The (110) facet of AgCuI2 (I-42d) was studied in RPBE (remark: relaxed again to a volume 10% larger than its try's), where its O adsorption energy (RPBE) equals 3.03 eV, its DFT-RPBE CO adsorption energy equals -0.59 eV and its E_ads(O) − E_ads(CO) (RPBE) equals 3.62 eV.